Calculated properties

| Compound | Space group | Case | Theory | Remark | Result |
|---|---|---|---|---|---|
| monoclinic CaPb₂UO₆ | P2₁/c, monoclinic | valence-band holes | r2SCAN + spin-orbit coupling | - | highest power factor over relaxation time (300 K) 9.9 ×10¹⁰ W/(m K² s); highest power factor over relaxation time (600 K) 21 ×10¹⁰ W/(m K² s); highest power factor over relaxation time (900 K) 25 ×10¹⁰ W/(m K² s) |
| cubic CsSnBr₃ | - | valence-band holes | HSE06 + spin-orbit coupling | - | highest power factor over relaxation time (with a coefficient of at least 100 microvolt per K, 900 K) 4.6 ×10¹⁰ W/(m K² s) |
| orthorhombic Cs₂AgNbS₄ | Fddd, orthorhombic | n-type conduction | HSE06 + spin-orbit coupling | - | highest power factor over relaxation time (300 K) 9.4 ×10¹⁰ W/(m K² s) |
| Zn3O(SO4)2 | P21/m | holes | r2SCAN + spin-orbit coupling | - | highest power factor over relaxation time (300 K) 6.2 ×10¹⁰ W/(m K² s); highest power factor over relaxation time (600 K) 10 ×10¹⁰ W/(m K² s); highest power factor over relaxation time (900 K) 12 ×10¹⁰ W/(m K² s) |
| cubic AgI | F4̄3m, cubic | n-type conduction | r2SCAN + spin-orbit coupling | - | highest power factor over relaxation time (300 K) 1.8 ×10¹⁰ W/(m K² s); highest power factor over relaxation time (600 K) 4.9 ×10¹⁰ W/(m K² s); highest power factor over relaxation time (900 K) 8.8 ×10¹⁰ W/(m K² s) |
| antiperovskite Sr₃PN | Pm3̄m, cubic | n-type conduction | r2SCAN + spin-orbit coupling | The undoped crystal's own electrons and holes change the coefficient by 10 μV/K or more up to 10¹⁸ per cm³ at 900 K, and the second set's often at heavier doping and lower temperature too. Those values hang on the gap, and on giving electrons and holes the same relaxation time. r2SCAN usually makes a gap too narrow. HSE06 gives these bands a gap of 1.29 eV | highest power factor over relaxation time (300 K) 5.2 ×10¹⁰ W/(m K² s); highest power factor over relaxation time (600 K) 14 ×10¹⁰ W/(m K² s); highest power factor over relaxation time (900 K) 27 ×10¹⁰ W/(m K² s) |
| monoclinic NH₄BeF₃ | P2₁/c, monoclinic | valence-band holes | r2SCAN + spin-orbit coupling | The holes are so heavy that they may hop rather than move in bands, which the calculation assumes | highest power factor over relaxation time (300 K) 7.6 ×10¹⁰ W/(m K² s); highest power factor over relaxation time (600 K) 7.3 ×10¹⁰ W/(m K² s); highest power factor over relaxation time (900 K) 6.6 ×10¹⁰ W/(m K² s) |
| monoclinic PdSeO₄ | C2/c, monoclinic | n-type conduction | r2SCAN + spin-orbit coupling | The undoped crystal's own electrons and holes change the coefficient by 10 μV/K or more up to 10¹⁸ per cm³ at 900 K, and the second set's often at heavier doping and lower temperature too. Those values hang on the gap, and on giving electrons and holes the same relaxation time. r2SCAN usually makes a gap too narrow. HSE06 gives these bands a gap of 3.26 eV | highest power factor over relaxation time (300 K) 17 ×10¹⁰ W/(m K² s); highest power factor over relaxation time (600 K) 23 ×10¹⁰ W/(m K² s); highest power factor over relaxation time (900 K) 24 ×10¹⁰ W/(m K² s) |
| monoclinic ZrVO₄F | C2/m, monoclinic | valence-band holes | r2SCAN + spin-orbit coupling | The holes are so heavy that they may hop rather than move in bands, which the calculation assumes | highest power factor over relaxation time (300 K) 11 ×10¹⁰ W/(m K² s); highest power factor over relaxation time (600 K) 9.8 ×10¹⁰ W/(m K² s); highest power factor over relaxation time (900 K) 8.6 ×10¹⁰ W/(m K² s) |
| KNaSe | Pnma | holes | r2SCAN + spin-orbit coupling | - | highest power factor over relaxation time (300 K) 7.4 ×10¹⁰ W/(m K² s); highest power factor over relaxation time (600 K) 14 ×10¹⁰ W/(m K² s); highest power factor over relaxation time (900 K) 18 ×10¹⁰ W/(m K² s) |
| MgGeSe2 | P-3m1 | electrons | HSE06 + spin-orbit coupling | - | highest power factor over relaxation time (with a coefficient of at least 100 microvolt per K, 300 K) 2.4 ×10¹⁰ W/(m K² s); highest power factor over relaxation time (with a coefficient of at least 100 microvolt per K, 600 K) 61 ×10¹⁰ W/(m K² s) |
| trigonal BaCu₂GeS₄ | P3₁21, trigonal | valence-band holes | HSE06 + spin-orbit coupling | - | highest power factor over relaxation time (300 K) 5.3 ×10¹⁰ W/(m K² s); highest power factor over relaxation time (600 K) 11 ×10¹⁰ W/(m K² s) |
| P2S7 | P21/c | holes | HSE06 + spin-orbit coupling | - | highest power factor over relaxation time (300 K) 7.8 ×10¹⁰ W/(m K² s); highest power factor over relaxation time (600 K) 11 ×10¹⁰ W/(m K² s); highest power factor over relaxation time (900 K) 12 ×10¹⁰ W/(m K² s) |
| AgO | I41/a | holes | HSE06 + spin-orbit coupling | - | highest power factor over relaxation time (300 K) 20 ×10¹⁰ W/(m K² s); highest power factor over relaxation time (600 K) 51 ×10¹⁰ W/(m K² s); highest power factor over relaxation time (900 K) 73 ×10¹⁰ W/(m K² s) |
| hexagonal CaPdTe | P6₃/mmc, hexagonal | valence-band holes | HSE06 + spin-orbit coupling | - | highest power factor over relaxation time (with a coefficient of at least 100 microvolt per K, 300 K) 1.8 ×10¹⁰ W/(m K² s); highest power factor over relaxation time (with a coefficient of at least 100 microvolt per K, 600 K) 9.8 ×10¹⁰ W/(m K² s); highest power factor over relaxation time (with a coefficient of at least 100 microvolt per K, 900 K) 22 ×10¹⁰ W/(m K² s) |
| orthorhombic KNbO₃ | - | n-type conduction | r2SCAN + spin-orbit coupling | - | highest power factor over relaxation time (300 K) 12 ×10¹⁰ W/(m K² s); highest power factor over relaxation time (600 K) 37 ×10¹⁰ W/(m K² s); highest power factor over relaxation time (900 K) 67 ×10¹⁰ W/(m K² s) |
| trigonal CuInP₂Se₆ | P3̄1c, trigonal | valence-band holes | r2SCAN + spin-orbit coupling | The undoped crystal's own electrons and holes change the coefficient by 10 μV/K or more up to 10¹⁹ per cm³ at 600 K and up to 10²⁰ at 900 K, and the second set's often at heavier doping and lower temperature too. Those values, of which some even have their sign reversed, hang on the gap, and on giving electrons and holes the same relaxation time. r2SCAN usually makes a gap too narrow | highest power factor over relaxation time (300 K) 13 ×10¹⁰ W/(m K² s); highest power factor over relaxation time (900 K) 16 ×10¹⁰ W/(m K² s) |
| monoclinic Sr₂GaGeN | P2₁/m, monoclinic | valence-band holes | r2SCAN + spin-orbit coupling | The undoped crystal's own electrons and holes change the coefficient by 10 μV/K or more up to 10¹⁸ per cm³ at 300 K, up to 10¹⁹ at 600 K and up to 10²⁰ at 900 K, and the second set's often at heavier doping and lower temperature too. Those values hang on the gap, and on giving electrons and holes the same relaxation time. r2SCAN usually makes a gap too narrow. HSE06 gives these bands a gap of 0.50 eV | highest power factor over relaxation time (300 K) 8.7 ×10¹⁰ W/(m K² s); highest power factor over relaxation time (600 K) 25 ×10¹⁰ W/(m K² s); highest power factor over relaxation time (900 K) 38 ×10¹⁰ W/(m K² s) |
| orthorhombic Sr₂ScGaS₅ | Cmc2₁, orthorhombic | n-type conduction | r2SCAN + spin-orbit coupling | - | highest power factor over relaxation time (300 K) 5.3 ×10¹⁰ W/(m K² s); highest power factor over relaxation time (600 K) 15 ×10¹⁰ W/(m K² s); highest power factor over relaxation time (900 K) 24 ×10¹⁰ W/(m K² s) |
| rhombohedral NaNdS₂ | R3̄m, rhombohedral | valence-band holes | HSE06 | - | highest power factor over relaxation time (300 K) 17 ×10¹⁰ W/(m K² s); highest power factor over relaxation time (600 K) 46 ×10¹⁰ W/(m K² s); highest power factor over relaxation time (900 K) 72 ×10¹⁰ W/(m K² s) |
| orthorhombic CaSn₂Se₃ | Immm, orthorhombic | valence-band holes | HSE06 + spin-orbit coupling | - | highest power factor over relaxation time (300 K) 19 ×10¹⁰ W/(m K² s); highest power factor over relaxation time (600 K) 43 ×10¹⁰ W/(m K² s); highest power factor over relaxation time (900 K) 67 ×10¹⁰ W/(m K² s) |
| Cu4SiP8 | I41/a | electrons | HSE06 + spin-orbit coupling | - | highest power factor over relaxation time (300 K) 25 ×10¹⁰ W/(m K² s); highest power factor over relaxation time (600 K) 52 ×10¹⁰ W/(m K² s); highest power factor over relaxation time (900 K) 65 ×10¹⁰ W/(m K² s) |
| hexagonal BaYGe₄N₇ | P6₃mc, hexagonal | valence-band holes | HSE06 + spin-orbit coupling | - | highest power factor over relaxation time (300 K) 20 ×10¹⁰ W/(m K² s); highest power factor over relaxation time (600 K) 30 ×10¹⁰ W/(m K² s); highest power factor over relaxation time (900 K) 37 ×10¹⁰ W/(m K² s) |
| In6Se7 | P21/m | holes | HSE06 + spin-orbit coupling | - | highest power factor over relaxation time (300 K) 2.5 ×10¹⁰ W/(m K² s); highest power factor over relaxation time (600 K) 6.7 ×10¹⁰ W/(m K² s); highest power factor over relaxation time (900 K) 9.9 ×10¹⁰ W/(m K² s) |
| tetragonal AgGaSnTe₄ | I4̄, tetragonal | n-type conduction | HSE06 + spin-orbit coupling | - | highest power factor over relaxation time (300 K) 5.7 ×10¹⁰ W/(m K² s); highest power factor over relaxation time (600 K) 18 ×10¹⁰ W/(m K² s); highest power factor over relaxation time (900 K) 29 ×10¹⁰ W/(m K² s) |
| KHTeOF4 | P21 | electrons | HSE06 + spin-orbit coupling | - | highest power factor over relaxation time (300 K) 6.5 ×10¹⁰ W/(m K² s); highest power factor over relaxation time (600 K) 15 ×10¹⁰ W/(m K² s); highest power factor over relaxation time (900 K) 19 ×10¹⁰ W/(m K² s) |
| orthorhombic Rb₂BeF₄ | Pnma, orthorhombic | n-type conduction | HSE06 + spin-orbit coupling | - | highest power factor over relaxation time (300 K) 3.0 ×10¹⁰ W/(m K² s); highest power factor over relaxation time (600 K) 8.3 ×10¹⁰ W/(m K² s); highest power factor over relaxation time (900 K) 15 ×10¹⁰ W/(m K² s) |
| monoclinic VSbO₅ | C2/c, monoclinic | n-type conduction | HSE06 + spin-orbit coupling | - | highest power factor over relaxation time (300 K) 4.8 ×10¹⁰ W/(m K² s); highest power factor over relaxation time (600 K) 13 ×10¹⁰ W/(m K² s); highest power factor over relaxation time (900 K) 22 ×10¹⁰ W/(m K² s) |
| orthorhombic La₂YSbO₇ | Imma, orthorhombic | n-type conduction | r2SCAN + spin-orbit coupling | - | highest power factor over relaxation time (300 K) 3.0 ×10¹⁰ W/(m K² s); highest power factor over relaxation time (600 K) 7.9 ×10¹⁰ W/(m K² s); highest power factor over relaxation time (900 K) 13 ×10¹⁰ W/(m K² s) |
| rhombohedral MgNiO₃ | R3̄, rhombohedral | valence-band holes | r2SCAN+U + spin-orbit coupling | - | highest power factor over relaxation time (300 K) 26 ×10¹⁰ W/(m K² s); highest power factor over relaxation time (600 K) 29 ×10¹⁰ W/(m K² s); highest power factor over relaxation time (900 K) 28 ×10¹⁰ W/(m K² s) |
| Ba2LuSbO6 | Fm-3m | electrons | r2SCAN + spin-orbit coupling | - | highest power factor over relaxation time (300 K) 2.5 ×10¹⁰ W/(m K² s); highest power factor over relaxation time (600 K) 9.7 ×10¹⁰ W/(m K² s); highest power factor over relaxation time (900 K) 23 ×10¹⁰ W/(m K² s) |
| hexagonal DyH₃ | - | n-type conduction | r2SCAN + spin-orbit coupling | The undoped crystal's own electrons and holes change the coefficient by 10 μV/K or more up to 10¹⁹ per cm³ at 300 K, up to 10²⁰ at 600 K and up to 10²⁰ at 900 K, and the second set's often at heavier doping and lower temperature too. Those values, of which some even have their sign reversed, hang on the gap, and on giving electrons and holes the same relaxation time. r2SCAN can close a real gap. In the DFT code and without spin-orbit coupling, HSE06 gives these bands a gap of 0.22 eV | highest power factor over relaxation time (300 K) 2.3 ×10¹⁰ W/(m K² s); highest power factor over relaxation time (600 K) 6.9 ×10¹⁰ W/(m K² s); highest power factor over relaxation time (900 K) 12 ×10¹⁰ W/(m K² s) |